Computed values

At the r²SCAN level, orthorhombic BaAg4S3 (space group Cmcm) (remark: has imaginary modes; without LO-TO splitting) shows a highest Γ-point phonon frequency of 264 cm-1.

At the GGA-PBEsol level, orthorhombic Cd2Hg2S3Se (space group Amm2) (remark: without LO-TO splitting) shows a highest Γ-point phonon frequency of 285 cm-1.

According to r²SCAN, SrBi4Si3O13 (space group P63) (remark: without LO-TO splitting) has a highest Γ-point phonon frequency of 1014 cm-1.

At the SG4 level, trigonal TlIrTe2 (space group P-3m1) (keeping the KIrTe2 lattice) (remark: without LO-TO splitting) shows a highest Γ-point phonon frequency of 178 cm-1.